## Ba2GaSn (P2_1/m, #11), 119Sn Mössbauer effect
r2SCAN results
Sn isomer shift relative to CaSnO3 or SnO2: 1.95 mm/s
Sn Mössbauer ΔE_Q: 0.98 mm/s
V_zz at the Sn nucleus: -10.4 ×10²¹ V/m²
tin electric field gradient (EFG) asymmetry parameter: 0.91

## Ta5Al2Sn (Fmmm, #69), 119Sn Mössbauer effect
r2SCAN results
Sn isomer shift relative to CaSnO3 or SnO2: 1.47 mm/s
Sn Mössbauer ΔE_Q: -0.82 mm/s
V_zz at the Sn nucleus: 9.62 ×10²¹ V/m²
tin electric field gradient (EFG) asymmetry parameter: 0.41